Calculated properties

LDA predicts that MnScCsCl6 (P312, trigonal) (remark: doubtful: it includes the strain energy of another functional's geometry) has a formation energy from the elements of -1.98 eV atom⁻¹.
SOGGA predicts that Ge substituting for S in galena (PbS) (Fm-3m) (1 in 16) (remark: doubtful) has a net spin magnetic moment per cell of 0.253 μ_B and a maximum spin magnetic moment on a single atom of 0.050 μ_B.
HSE06 gives Cs2TeI4Cl2 (I4/mmm, tetragonal) a calculated energy band gap of 1.92 eV.
r2SCAN+U predicts that MoIn2SbO8 (Cmmm, orthorhombic) has a formation energy from the elements of -1.89 eV atom⁻¹.
r2SCAN+rVV10 predicts that Zn0.74Sn0.14W0.07In0.05O1.305 glass (remark: a learned potential made the glass) has a density ρ of 6.117 g/cm^3, an E of 97.613 GPa, an average cation coordination number of 4.624, an average bond distance of 1.999 angstrom and a ΔE_f of -1.695 eV atom⁻¹.
r2SCAN gives VNbN (P31m, trigonal) a unit-cell parameter a of 5.102 angstrom, a cell length c of 4.764 angstrom, a density ρ of 7.323 g/cm^3 and a mean nearest-neighbour distance of 2.052 angstrom.
r2SCAN predicts that the (001) Ba6Si2O surface (P2_1/c, monoclinic) (terminated by 2 Ba, with Ba beneath, from the bulk band edges) has a surface ionization energy of 2.25 eV.
r2SCAN predicts that alumotantite (aluminum tantalate) (temperature: 300 K) has a phonon frequency below which 50% of the heat is carried of 90 1/cm and a phonon frequency below which 90% of the heat is carried of 291 1/cm.
r2SCAN predicts that In2ZnAu8 (Immm, orthorhombic) has a density of states at the Fermi level with spin-orbit coupling of 0.29 per eV per atom.
r2SCAN+rVV10 predicts that RuHCl6 (C2/m, monoclinic) has an atomic volume of 22.1 A^3/atom.
r2SCAN+rVV10 with dielectric-dependent hybrid r2SCAN band edges predicts that a film of F-43m aluminum antimonide (100) on F-43m gallium antimonide (100), lattice match 2 has a valence band offset (AlSb relative to GaSb) of -0.52 eV. When the interface of GaSb with AlSb is measured, the valence band offset is 0.4 eV (in size).
r2SCAN predicts that CuRh4Ca2Sb3 (P-4m2, tetragonal) has a plasma frequency of 3.66 eV, an RMS Fermi velocity of 4.24 ×10⁵ m/s, a ρ_0 × λ of 17.1 ×10⁻¹⁶ Ω m², a smallest principal plasma frequency of 3.41 eV, a highest plasma frequency ω_p in any direction of 3.78 eV and a resistivity–mean free path product along the best axis of 15.5 ×10⁻¹⁶ Ω m².